Computed values

Compound & Symmetry & Case & Functional & Remark & Result \\
\hline
alpha-quartz O$_2$Si & P3$_2$21 & complex formed by a carbon-for-silicon substitution and an interstitial potassium atom & hybrid DFT (HSE06) & the host may rearrange around C_Si–K_i(-1); the host may rearrange around K_i(-1) & association energy (positive means attraction) for ($\mathrm{C_{Si}}$–$\mathrm{K_{i}}$)[1−] from $\mathrm{C_{Si}}$[0] + $\mathrm{K_{i}}$[1−] 2.20 eV \\
zinc-blende CdTe & F-43m & As on Te's site next to a vacancy of Te & hybrid DFT (HSE06) & - & association energy (positive means attraction) for E$_F$ = E$_v$ + E$_g$/2 0.62 eV; association energy (positive means attraction) for neutral defects 1.22 eV \\
wurtzite GaN & P6$_3$mc & complex formed by a boron-for-gallium substitution and a nitrogen-site vacancy & hybrid DFT (HSE06) & - & association energy (positive means attraction) for p-type limit, E$_F$ = E$_v$ 1.53 eV; association energy (positive means attraction) for E$_F$ = E$_v$ + E$_g$/2 0.95 eV; association energy (positive means attraction) for n-type limit, E$_F$ = E$_c$ 0.84 eV; association energy (positive means attraction) for neutral defects 0.84 eV \\
monoclinic O$_2$Zr & - & complex formed by a calcium-for-zirconium substitution and a hafnium-for-zirconium substitution & DFT (r2SCAN) & - & association energy (positive means attraction) for ($\mathrm{Ca_{Zr}}$–$\mathrm{Hf_{Zr}}$)[2−] from $\mathrm{Ca_{Zr}}$[2−] + $\mathrm{Hf_{Zr}}$[0] 0.03 eV \\
theta-Al$_2$O$_3$ & - & complex formed by a gallium-for-aluminum substitution and an oxygen-site vacancy & hybrid DFT (HSE06) & Ga_Al–v_O(+2) has rearranged away from the named sites & association energy (positive means attraction) for ($\mathrm{Ga_{Al}}$–$\mathrm{V_{O}}$)[2+] from $\mathrm{Ga_{Al}}$[0] + $\mathrm{V_{O}}$[2+] 0.03 eV \\
monoclinic HfO$_2$ & - & complex formed by a lutetium-for-hafnium substitution and an interstitial copper atom & DFT (r2SCAN) & - & association energy (positive means attraction) for ($\mathrm{Lu_{Hf}}$–$\mathrm{Cu_{i}}$)[2+] from $\mathrm{Lu_{Hf}}$[1−] + $\mathrm{Cu_{i}}$[3+] 0.85 eV; association energy (positive means attraction) for ($\mathrm{Lu_{Hf}}$–$\mathrm{Cu_{i}}$)[1+] from $\mathrm{Lu_{Hf}}$[1−] + $\mathrm{Cu_{i}}$[2+] 0.60 eV; association energy (positive means attraction) for ($\mathrm{Lu_{Hf}}$–$\mathrm{Cu_{i}}$)[0] from $\mathrm{Lu_{Hf}}$[1−] + $\mathrm{Cu_{i}}$[1+] 0.34 eV; association energy (positive means attraction) for ($\mathrm{Lu_{Hf}}$–$\mathrm{Cu_{i}}$)[2−] from $\mathrm{Lu_{Hf}}$[1−] + $\mathrm{Cu_{i}}$[1−] -0.01 eV \\
4H-SiC & P63mc & interstitial C next to interstitial F & DFT (r2SCAN) & the host may rearrange around C_i–F_i(+3) & association energy (positive means attraction) for ($\mathrm{C_{i}}$–$\mathrm{F_{i}}$)[3+] from $\mathrm{C_{i}}$[2+] + $\mathrm{F_{i}}$[1+] 1.50 eV \\
ordered Hf$_{0.5}$Zr$_{0.5}$O$_2$ & Pc & complex formed by a fluorine-for-oxygen substitution and a silicon-for-hafnium substitution, ordered alloy & hybrid DFT (HSE06) & some electrons of F_O–Si_Hf(-3) may be the host's own; some electrons of Si_Hf(-2) may be the host's own & association energy (positive means attraction) for ($\mathrm{F_{O}}$–$\mathrm{Si_{Hf}}$)[3−] from $\mathrm{F_{O}}$[1−] + $\mathrm{Si_{Hf}}$[2−] 0.75 eV \\